r2SCAN meta-GGA predicts that MgB2C2 (space group I4/mcm) has a high-frequency relative permittivity of 13.69, a wavenumber of the lowest optical phonon at the Γ point of 91 cm-1 and a frequency of the highest optical mode at the Γ point (LO–TO splitting included) of 1389 cm-1. r2SCAN meta-GGA predicts that TlPt2S3 (space group P-3m1) has a high-frequency relative permittivity of 14.55.